With r²SCAN+U, we obtain for monoclinic PuRb3Cs2O6 in C2/m a magnetic moment of 1.00 μB per formula unit.
Calculations on orthorhombic IrRhHf2 in Cmcm with DFT (r2SCAN) yield a net moment per formula unit of 0.00 μB.
Calculations on monoclinic ZnCoO2 in Cm with SCAN yield a total magnetization per formula unit of 0.00 Bohr magnetons.
With r²SCAN+U, we obtain for cubic HfURa2O6 in Fm-3m a magnetic moment per formula unit of 0.00 μB.